Computed values

r²SCAN predicts that a (001) slab of Sn$_{2}$OF$_{5}$ in C2/m has an E$_{surf}$ of 0.29 J/m2.
r²SCAN gives the iron aluminum silicide Fe$_{4}$Al$_{3}$Si in P4/mmm a Fe 3d PDOS at E$_{F}$ (states/eV/Fe atom) of 0.61, an Al 3p PDOS at E$_{F}$ (states/eV/Al atom) of 0.11 and a Si 3p PDOS at E$_{F}$ (states/eV/Si atom) of 0.064.
r²SCAN predicts that Y$_{3}$Pd$_{2}$Sn$_{3}$ intermetallic in P-62m has an EFG V$_{zz}$ (Sn) of -11.3 ×10²¹ V/m² and an asymmetry parameter η of the Sn EFG tensor of 0.31.
HSE06 gives K3Si(NO3)F6 in P63/mmc a theoretical E$_{g}$^dir of 5.58 eV and a theoretical electronic band gap E$_{g}$ with SOC included of 5.58 eV.
PBEsol+DMFT gives Hf2ZrNi4Sb4 in I-42m a largest paramagnetic-state d-shell local moment at long times of 0.041 μB and a maximum short-time (τ = 0) d-shell moment of 0.979 μB.
r²SCAN predicts that RuFeMg₂As₂ in #12 has an elastic tensor component C$_{46}$ of 3.3 GPa.
r²SCAN predicts that ZnY$_{6}$Se$_{2}$S$_{3}$ in C2/m has an unscreened Drude plasma energy of 3.26 eV, a smallest principal Drude plasma energy ħω_p of 3.18 eV, a lowest plasmon energy ħω_pl of 16.93 eV, a LSPR quality factor −ε′/ε″ (λ = 633 nm) of 0.20, a solar energy absorption of an opaque layer of 51 % and a visible transmittance T$_{vis}$ at a film thickness of 10 nm of 47 %.
r2SCAN+rVV10 predicts that a film of Ta$_{2}$GaC(0001) on copper indium oxide (11-20) has a shortest film–substrate distance of 2.05 angstrom and an interface dipole Δ of 0.99 eV.
r2SCAN+rVV10 gives the potassium calcium zinc arsenide K$_{2}$CaZnAs$_{2}$ in Ibam a d$_{NN}$(Zn–As) of 2.63 angstrom, a d$_{NN}$(Ca–As) of 2.88 angstrom and a d$_{NN}$(K–As) of 3.23 angstrom.
r²SCAN gives Li3CeY2S6 in C2/m a DOS effective mass m$_{d}$* of the conduction band of 0.88 mₑ, a CB effective density of states at 300 K of 2.1e+19 cm⁻³, an energy offset of the next same-spin conduction band of 0.28 eV, a separation between the spin-up and spin-down conduction band minima of 0.07 eV, a m*$_{DOS}$,h of 23 mₑ and a VB effective density of states at 300 K of 2.7e+21 cm⁻³.
r²SCAN predicts that the hafnium zirconium oxide Hf$_{3}$ZrO$_{8}$ in P-4m2 (biaxial ε$_{∥}$ = -1%, (001) plane) has a lattice strain perpendicular to the (001) planes of 0.463 %.
r2SCAN+rVV10 predicts that the cesium strontium tantalum sulfide CsSrTaS$_{4}$ in P2$_{1}$/m has a Cs 5p orbital occupancy per atom of 6.0, a cesium 5p band centre (filled states only, valence band top at zero) of -7.17 eV, a Ta 5d orbital occupancy per atom of 3.7, a S 3p orbital occupancy per atom of 4.8 and a sulfur 3p band centre (filled states only, valence band top at zero) of -1.55 eV.
PBEsol gives MgPd$_{5}$Al$_{4}$ intermetallic in P4/mmm (biaxial ε$_{∥}$ = -3%, (100) plane) a DOS near E$_{F}$ (about ±0.2 eV) of 0.345 states/eV per atom and an average in-plane normal stress (+ tensile, − compressive) of -3.674 GPa.
r2SCAN+U gives Mn$_{6}$O$_{5}$F$_{7}$ in P1 an ω$_{p}$ of 0.62 eV, a root mean square (RMS) electron velocity on the Fermi surface of 1.44 ×10⁵ m/s, a ρ$_{0}$ × λ of 195 ×10⁻¹⁶ Ω m², a minimum plasma frequency of 0.44 eV, a highest plasma frequency ω$_{p}$ in any direction of 0.79 eV and a ρ$_{0λ}$ along the best axis of 131 ×10⁻¹⁶ Ω m².
r2SCAN+U predicts that the lithium titanium vanadium oxide Li$_{4}$Ti$_{5}$V$_{3}$O$_{16}$ in Cm has a largest atom-resolved magnetic moment of 1.86 μB, a volume magnetization μ$_{0M}$ of 0.00 T and an E(lowest non-FM order) − E(FM) of -2 meV per magnetic atom.
r2SCAN+rVV10 predicts that C$_{17}$H$_{14}$NOP in P-1 has an EFG V$_{zz}$ (N) of -3.76 ×10²¹ V/m², an asymmetry parameter η of the N EFG tensor of 0.92, a N quadrupolar coupling magnitude of 1.86 MHz and a highest nuclear quadrupole resonance frequency of nitrogen of 1.82 MHz.